Computed values

BeMn₃O₆ (beryllium manganese oxide) in R3 | r²SCAN | volume: 10 Å³/atom
ScTaP (scandium tantalum phosphide) in Pnma, at a temperature of 300 K | r²SCAN | frequency below which heat is carried (50%): 74 cm-1 | frequency below which heat is carried (90%): 163 cm-1
HfNbMn intermetallic in Imma | r2SCAN+SOC | magnetic anisotropy constant: 1.19 MJ/m³ | magnetic anisotropy energy: 0.40 meV per magnetic atom
CuAu2F8 in P-1 | r2SCAN+U+rVV10 | field gradient Vzz (Cu): 23.5 ×10²¹ V/m² | field gradient's asymmetry (Cu): 0.68 | quadrupole coupling size (Cu): 125 MHz | highest NQR line (Cu): 67.3 MHz
RbKFe₂Br₈ (rubidium potassium iron bromide) in P1̄ | r2SCAN+U+rVV10 | Neel temperature: 30 K | mean field temperature: 40 K | Curie Weiss temperature: -23 K | magnon bandwidth: 4.9 meV | fastest magnon speed: 2.3 km/s | slowest magnon speed: 1.6 km/s
RbAcTiO₄ (rubidium actinium titanium oxide) in P2₁/m | r²SCAN | electron mass (along b): 0.64 m_e | electron mass (at 22° from the normal to the bc plane): 0.65 m_e | electron mass (at 15° from [10−1]): 0.93 m_e
Cd3Hf5O13 in R-3, (11-20) surface | r²SCAN | surface energy: 1.1 J/m2
CsHO in Cmc2₁, (001) biaxial strain, ε = -1.5% | GGA-PBEsol | lowest optical phonon at the zone centre (negative if imaginary): 62.03 cm⁻¹ | mean electronic relative permittivity: 3.146 | long-wavelength refractive index (mean over directions): 1.774
C₈H₁₀N₁₄O₄ in P1̄ | r2SCAN+rVV10 | electrons per atom (filled shells, C 2p): 2.5 | band centre from the valence band top (filled shells, C 2p): -5.14 eV | electrons per atom (filled shells, H 1s): 0.6 | band centre from the valence band top (filled shells, H 1s): -6.85 eV | electrons per atom (filled shells, O 2p): 4.4 | band centre from the valence band top (filled shells, O 2p): -3.40 eV
Na₅InF₈ (sodium indium fluoride) in R3̄m, input structure in space group C2/m | HSE06 | volume: 15 Å³/atom
cubic Li₂O(111) on a cubic Si(100) substrate | r2SCAN+rVV10 with HSE06 band edges | valence offset (film less substrate): -3.71 eV | conduction offset (film less substrate): 1.84 eV
TiGeO₄ in Cmmm, at a temperature of 600 K | r²SCAN | frequency below which heat is carried in 100 nm grains (50%): 176 cm-1 | frequency below which heat is carried in 100 nm grains (90%): 403 cm-1
Hf₆ZnIn intermetallic in P4/mmm | r²SCAN | elastic constant (C11): 173 GPa | elastic constant (C12): 77.9 GPa | elastic constant (C13): 79.0 GPa | elastic constant (C33): 170 GPa | elastic constant (C44): 71.6 GPa | elastic constant (C66): 76.2 GPa
La₂Mg₃Zn intermetallic in R3̄m | r²SCAN | volume: 26 Å³/atom
BaSr intermetallic, thin (101̄0)-oriented layer, roughly 11 Å in thickness, outermost Ba sites occupied by Cs | PBEsol+SOC | work function: 2.2 eV
Zr₄GaSb (zirconium gallium antimonide) in P4/mcc | r²SCAN | electrons per atom (filled shells, Zr 4d): 3.1 | band centre from the Fermi level (filled shells, Zr 4d): -1.33 eV | electrons per atom (filled shells, Ga 4s): 1.1 | band centre from the Fermi level (filled shells, Ga 4s): -6.44 eV | electrons per atom (filled shells, Ga 4p): 2.5 | band centre from the Fermi level (filled shells, Ga 4p): -2.07 eV